Computed values

| Compound | Case | Functional | Remark | Result |
|---|---|---|---|---|
| cubic perovskite BaZrO₃ | zirconium self-interstitial (Zrᵢ) | HSE06 hybrid DFT | further charges may be stable | transition level above valence band (0/-1) 4.38 eV; transition level below conduction band (0/-1) 0.31 eV |
| a-Si₃₆.₃₆N₁₈.₁₈O₄₅.₄₅ (at.%) | interstitial hydrogen atom (Hᵢ), site-averaged | HSE06 hybrid DFT | this method failed its lab check in oxides; a learned potential made the glass; HSE06 spreads holes too much in silica; only 2 of 6 sites gave a value | effective correlation energy U (charge 0) -1.92 eV |